## TiIr in P4/mmm
r2SCAN results
conventional cell volume: 29.74 Å³
number of formula units Z: 1

## AlSeI in Pmn21
PBE results
conventional cell volume: 218.5 Å³
number of atoms in the cell: 6

## orthorhombic Zr4GeO10 in No. 71
rigid-ion Morse (force field) results
conventional cell volume (30 atoms): 319.5 Å³

## hexagonal Pt2Co3Gd in No. 191
HISS results
conventional cell volume: 102.5 Å³
number of atoms in the cell: 6
volume per atom: 17.08 Å³

## rhombohedral Ag3Au in No. 166
EAM (force field) results
conventional cell volume (hexagonal axes): 203.2 Å³
number of atoms in the cell: 12
volume per atom: 16.93 Å³

## orthorhombic Nb2CaO4 in No. 60
HSE06 results
conventional cell volume (Z = 4): 349.2 Å³

## orthorhombic CuY2O4 in No. 64
r2SCAN results
conventional cell volume (Z = 4): 349.7 Å³

## NiPdAu2In8 in I4/mmm
MACE-MPA-0 (machine-learned potential) results
conventional cell volume (24 atoms): 552.8 Å³
volume per atom: 23.03 Å³